Calculated properties

Within PET-MAD-S 1.6 (machine-learned potential), MgHgS2 in P3m1 is found to have a unit cell volume of 97.75 Å³ and a number of formula units Z of 1.
NbB in Fm-3m was studied in r²SCAN, where its unit cell volume equals 97.92 Å³ and its number of atoms in the cell equals 8.
KVO(PO4) (potassium vanadyl phosphate) in Pna2_1 was studied in r²SCAN+U, where its unit cell volume equals 853.8 Å³ and its number of formula units Z equals 8.
Within r²SCAN, Hf3Pd3Al2 in Cmcm is found to have a unit cell volume of 567.0 Å³ and a number of atoms in the cell of 32.